DFT (r2SCAN) gives BaYBS4 (P2_1/m, no. 11) (remark: has imaginary modes) a clamped-ion dielectric permittivity ε(∞) of 5.38, an index of refraction of 2.32, a n_max − n_min of 0.101, a sub-gap reflectivity R of 0.158, an electronic polarizability α_e of 22.0 Å³ per formula unit and a highest polar LO phonon frequency of 661 cm^-1. hybrid DFT (HSE06) predicts that Zn2Sn2AsBi2Sb (P1, no. 1) has a cell volume per atom of 31.5 A^3/atom. DFT (r2SCAN) gives a (001) slab of Ti3Ni4P4 (Pm, no. 6) (terminated by half a layer of P over Ti) a work function of 4.99 eV. DFT (r2SCAN) predicts that KSnS3 (P-1, no. 2) has a longest S bond length in the first coordination shell of 2.598 angstrom.